First-principles data

- orthorhombic TaTlRb2S4 [Ama2, No. 40]: r2SCAN+rVV10 total magnetic moment 0.00 μB per formula unit
- monoclinic Sn4Y18Rb3Se17 [C2/m, No. 12]: r2SCAN total spin moment 0.00 μB per formula unit
- orthorhombic InAuBa3 [Pnma, No. 62]: r2SCAN magnetic moment per formula unit 0.00 μB
- triclinic Np3PaCs2O12 [P-1, No. 2]: r2SCAN+U total spin moment per formula unit 2.00 μB
- tetragonal BiLiO2 [P4mm, No. 99]: rev-vdW-DF2 net moment 0.00 μB per formula unit
- spinel Cu2GeO4: r2SCAN+U magnetic moment per formula unit 0.00 μB
- monoclinic NiFe4 [C2/m, No. 12]: PBE (remark: other calculations of this phase find no net moment) net magnetic moment 10.86 μB per formula unit
- tetragonal Ga4Mn5V [P4/mmm, No. 123]: LDA magnetic moment 7.91 μB per formula unit
- Sr2TiRuO6 [I4/m]: PBEsol (remark: doubtful: the run may have ended in a false, metastable or unconverged electronic or spin state) net moment per formula unit 0.03 μB
- orthorhombic PtPd2As [Pnma, No. 62]: r2SCAN magnetic moment per formula unit 0.00 μB
- triclinic Mn3CrP4O16 [P-1, No. 2]: r2SCAN+U total magnetic moment 15.00 μB/formula unit
- tetragonal ZnCo2Sc3 [P4/mmm, No. 123]: PBEsol+SOC total spin moment per formula unit 0.01 μB